Calculated properties

O4 Pd1 Se1 in C2/c, on the lattice of PdSO4
functional: HSE06+BSE
first bright exciton energy EX: 2.979 eV